DFT-r2SCAN gives Co7In14Zr9 (Fm-3m, no. 225) a conventional cell volume (120 atoms) of 2341 Å³.
DFT-HSE06 predicts that AlGa3N2P2 (P3m1, no. 156) has a unit-cell volume (8 atoms) of 122.9 Å³.
DFT-PBEsol gives KInC2O6 (R-3) a unit cell volume (hexagonal axes) of 395.6 Å³ and a number of formula units Z of 3.
rev-vdW-DF2 predicts that InGaPAs (R3m) has a unit cell volume (hexagonal axes) of 592.9 Å³, a number of formula units Z of 6 and a volume per atom of 24.70 Å³.
DFT-r2SCAN gives Tl2HgCdF6 (C2/m) a cell volume V of 348.2 Å³, a number of formula units Z of 2 and a volume per atom of 17.41 Å³.
DFT-r2SCAN gives GaLi5Mg6Na4O32Sb8 (I-4, no. 82) a cell volume (Z = 2) of 1303 Å³ and a volume per atom of 11.63 Å³.
rVV10 predicts that C3Ge2NbSi4 (P3m1, no. 156) has a cell volume of 146.8 Å³, a number of formula units Z of 1 and a volume per atom of 14.68 Å³.
DFT-PBEsol predicts that O5TiW (Pmn21, no. 31) has a unit cell volume of 183.3 Å³ and a number of atoms in the cell of 14.
DFT-PBEsol gives Hg3Se2Te (P31m, no. 157) a cell volume (Z = 2) of 370.2 Å³.
r2SCAN+rVV10 predicts that La2Th3 (I4/mmm, no. 139) has a unit cell volume (Z = 2) of 329.0 Å³.
DFT-r2SCAN predicts that Ca3Ge8Ir3 (C2/m, no. 12) has a volume of the unit cell of 513.8 Å³ and a number of atoms in the cell of 28.
DFT-r2SCAN gives Bi2SSe2 (P-3m1, no. 164) a unit cell volume (Z = 1) of 147.9 Å³ and a volume per atom of 29.58 Å³.